Simulation summary

Mn2Co3Ni2Ga (P4mm); r²SCAN; unit cell volume (Z = 1): 94.48 Å³; volume per atom: 11.81 Å³